We ran r²SCAN0 on rock-salt rubidium chloride (space group Fm-3m, #225) and found that its unit-cell volume is 287.4 Å³ and its number of formula units Z is 4.
We ran HSE06 on Ti2GeO6 (space group Ibam, #72) and found that its unit-cell volume is 709.6 Å³, its number of atoms in the cell is 36 and its volume per atom is 19.71 Å³.
When TlH2Br3 (space group C2/c, #15) is calculated with r²SCAN+rVV10, the unit-cell volume is 583.7 Å³, the number of formula units Z is 4 and the volume per atom is 24.32 Å³.
We ran r2SCAN on Sr2Mg17 (space group R-3m, #166) and found that its unit-cell volume (hexagonal axes, 57 atoms) is 1468 Å³.
When Zr3GaC (space group Cmcm, #63) is calculated with HSE06, the unit-cell volume is 354.1 Å³, the number of atoms in the cell is 20 and the volume per atom is 17.71 Å³.
We ran PBEsol on GePbC (space group I41md, #109) and found that its unit-cell volume (Z = 4) is 240.0 Å³.
We ran LDA on CrPSe3 (space group C2/m) and found that its unit-cell volume is 413.3 Å³ and its number of atoms in the cell is 20.
When aluminum (Al) (space group Cmcm, #63) is calculated with r2SCAN, the unit-cell volume (4 atoms) is 68.95 Å³.
We ran r²SCAN+rVV10 on Hf2TiV6Mn3 (space group Immm, #71) and found that its unit-cell volume (24 atoms) is 334.1 Å³ and its volume per atom is 13.92 Å³.
We ran r2SCAN on La7Mg2N8 (space group P-3m1, #164) and found that its unit-cell volume (17 atoms) is 295.8 Å³.
We ran LDA on Ba3CaPd (space group Cm, #8) and found that its unit-cell volume is 791.0 Å³ and its number of atoms in the cell is 20.
When LiVF4 (space group P2/c) is calculated with r²SCAN+U, the unit-cell volume (12 atoms) is 128.3 Å³ and the volume per atom is 10.69 Å³.
We ran SevenNet-0 (machine-learned potential) on HfTiCoNi (space group Amm2, #38) and found that its unit-cell volume (8 atoms) is 119.8 Å³ and its volume per atom is 14.97 Å³.
When Ta3Pd (space group Pm-3n, #223) is calculated with MS2, the unit-cell volume is 135.3 Å³ and the number of formula units Z is 2.
We ran PET-OMat-S+D3(BJ) (machine-learned potential) on LiIn5Te8 (space group C2, #5) and found that its unit-cell volume (Z = 2) is 955.0 Å³.
When CsScNb2O7 (space group P4/mmm, #123) is calculated with MACE-MPA-0 (machine-learned potential), the unit-cell volume (Z = 1) is 172.3 Å³.
We ran PBEsol on TiTa2Cr (space group P4/mmm, #123) and found that its unit-cell volume is 62.73 Å³ and its number of formula units Z is 1.
We ran r²SCAN+rVV10 on HfZn3 (space group Pm-3m, #221) and found that its unit-cell volume is 63.08 Å³, its number of atoms in the cell is 4 and its volume per atom is 15.77 Å³.
We ran BLYP on MgCo3O4 (space group P3m1) (remark: not the ground state) and found that its unit-cell volume (Z = 1) is 98.72 Å³ and its volume per atom is 12.34 Å³.
We ran PET-MAD-S 1.6 (machine-learned potential) on VWMoSi6 (space group Fmm2, #42) and found that its unit-cell volume (36 atoms) is 468.1 Å³.
When Ti3NbN4 (space group Cmmm, #65) is calculated with PET-OMAD-S (machine-learned potential), the unit-cell volume (16 atoms) is 153.6 Å³.
When Li3CuO2 (space group Ibam, #72) is calculated with rev-vdW-DF2, the unit-cell volume (Z = 4) is 223.2 Å³.
When InBN2 (space group P3m1, #156) is calculated with WC, the unit-cell volume is 41.75 Å³ and the number of atoms in the cell is 4.
We ran BEEF-vdW on Ca2Pd6Ga (space group C2/m, #12) and found that its unit-cell volume (18 atoms) is 343.6 Å³ and its volume per atom is 19.09 Å³.